Calculated properties

Task: estimate the rev-vdW-DF2 result for Tl2CN2 (C2/m).
Answer: cell volume (10 atoms) 211.9 Å³

Q: What does r2SCAN+D3 give for Cl₅H₅O₂P₂ (P1, No. 1)?
A: The cell volume (Z = 1) is 260.0 Å³.